[HSE06 hybrid DFT] CaMg2Te3 [Pnnm]: complexity factor of the holes in HSE06 = 1.0, hole mass in HSE06, in the lightest direction = 0.55 mₑ, hole mass in HSE06, in the heaviest direction = 3.47 mₑ, least vertical distance from the holes' band to the next, near its edge, in HSE06 = 0.00 eV, assured complexity factor of the holes in HSE06 = 1.0, assured density-of-states mass of the holes in HSE06 = 0.87 mₑ